Calculations on Al(Hf)-Sr(Hf) in ferroelectric orthorhombic hafnium oxide with HSE06 (remark: the host may rearrange around Al_Hf–Sr_Hf(-1)) yield a binding energy Eb (isolated defects minus complex) for (Al(Hf)-Sr(Hf))^-1 formed from Al(Hf)^-1 + Sr(Hf)^0 of 1.48 eV.